DFT results

Task: estimate the the Bethe-Salpeter equation (on r2SCAN's bands) result for K<sub>5</sub>P<sub>3</sub>S<sub>8</sub> (space group No. 1).
Answer: S<sub>1</sub> exciton binding energy (BSE) 1.064 eV, first bright exciton energy above S<sub>1</sub> 181 meV, total oscillator strength of the lowest bright exciton 0.18 per nm³, oscillator strength of the first bright exciton along its strongest polarization direction 0.5 per nm³ and exciton singlet–triplet splitting 279.9 meV

Q: What does the Bethe-Salpeter equation (on r2SCAN's bands) give for F<sub>6</sub>Hg<sub>3</sub>Sn (space group No. 148)?
A: The S<sub>1</sub> exciton binding energy (BSE) is 0.788 eV, the first bright exciton energy above S<sub>1</sub> is 0.000 meV, the offset above S<sub>1</sub> of the lowest singlet exciton that is not optically dark is 0.000 meV, the total oscillator strength of the lowest bright exciton is 8.96 per nm³, the oscillator strength of the first bright exciton along its strongest polarization direction is 26.9 per nm³ and the exciton singlet–triplet splitting is 861.1 meV.